Computed values

Q: What does DFT-r2SCAN give for TaMo (Pm-3m)?
A: The elastic shear modulus is 80 GPa and the modulus of elasticity in tension is 217 GPa.

Task: estimate the r2SCAN+rVV10 result for Cu3TaTe4 (110) [P-43m]/CuGaTe2 (110) [I-42d].
Answer: work of separation 0.566 J m⁻² and minimum distance across the interface d_min 2.49 Å